First-principles data

r2SCAN+rVV10 run on Y₄GaTe₃ (space group No. 13) finished: net moment m per formula unit = 0.00 Bohr magnetons